Simulation summary

orthorhombic Ca2IrPdZn (Imm2) by r2SCAN meta-GGA => high-energy cut-off of the phonon spectrum 30 meV
orthorhombic ZrTiMn (Imma) by r2SCAN meta-GGA => Re ε_r at 633 nm wavelength 0.74, imaginary part of the dielectric function at 633 nm 24
ZrIr3(100) deposited on HoNiSb(100) by r²SCAN+rVV10 => minimum distance across the interface d_min 2.44 Å, interface dipole Δ 1.33 eV
ScTi3N5 (Cm) by r²SCAN+rVV10 => density ρ 4.41 g/cm³, energy relative to competing phases 62 meV/atom, cohesive energy (E_coh) 6.59 eV per atom
(101) tetragonal CoPt2 surface (I4/mmm), terminated by half a plane of Co, with Pt beneath by r2SCAN meta-GGA => outward displacement of the outermost Co atoms relative to the slab centre -0.32 Å
cubic MgTiNi4 (F-43m) by EAM (force field) => shear modulus (VRH average) 52.62 GPa, Young's modulus (Voigt–Reuss–Hill average) 138.6 GPa, elastic modulus C11 181.1 GPa, elastic modulus C12 99.03 GPa, elastic modulus C44 62.17 GPa, VRH Poisson's ratio 0.317
rhombohedral KNdS2 (R-3m), vacant K site, at the chemical potential limit most favorable to the defect by r²SCAN+rVV10 with HSE06 band edges (remark: further charges may be stable) => ΔE_f(q = +1) with the Fermi energy at the VBM 1.44 eV, ΔE_f(q = -1) with the Fermi energy at the VBM 2.26 eV
monoclinic BaCoTaO5 (C2/c) by r²SCAN+U => energy separation to the next valence band of the same spin 0.00 eV
triclinic FeRhO2(SO4) (P-1) by r²SCAN+U+rVV10 => largest site-resolved magnetic moment 3.95 μ_B, volume magnetization μ_0M 0.00 T, energy advantage of parallel spin alignment over the best alternative arrangement -83 meV per magnetic atom
AgHgAt2 (P-1) by r²SCAN+rVV10 => energy above the ground-state hull 4 meV/atom, density ρ 8.47 g/cm³, formation energy E_f calculated with spin–orbit coupling (SOC) -0.105 eV per atom
cubic K4Si23 (Pm-3n) by r2SCAN meta-GGA => net magnetization 0.00 μB per atom
KMnSb (P4/nmm) by r²SCAN+rVV10 => phonon cut-off frequency ν_max 203 cm-1, highest zone-center longitudinal optical phonon frequency 203 cm-1, mean phonon frequency 124 cm-1, Θ_D from the first moment of the phonon DOS 237 K, widest phononic band gap 0 cm-1, zero-point vibrational energy 23.0 meV/atom
amorphous germanium silicon oxide (Si/(Ge+Si) = 0.45) by r²SCAN+rVV10 (remark: a learned potential made the glass; the cells have voids) => density ρ 2.96 g/cm³
monoclinic C2H6N2O2 (P21/c) by r²SCAN+rVV10 => energy above the ground-state hull 257 meV/atom, cohesive energy (E_coh) 4.14 eV per atom, density ρ 1.51 g/cm³
Pb3SnS2Te2 (P3m1), at 6 GPa by HSE06 hybrid DFT => calculated band gap 0.00 eV
triclinic Bi3AsO4F4 (P1) by r²SCAN+D3(BJ) => lowest optical phonon frequency at Γ (imaginary shown as negative) 56.42 cm-1